Computed values

Crystal; Space group; Method; Result
CsMnPuF₆; P312, No. 149; r²SCAN+U; "Mn-projected spin moment magnitude from a calculation with spin-orbit coupling 4.26 Bohr magnetons; Pu-projected spin moment magnitude from a calculation with spin-orbit coupling 4.22 Bohr magnetons; total spin moment (SOC included) 0.14 μB per formula unit"
Cr₂ZrTaO₈; Cmmm, No. 65; r2SCAN; "Cr-projected spin moment magnitude from a calculation with spin-orbit coupling 2.15 Bohr magnetons; total spin moment (SOC included) 5.00 μB per formula unit"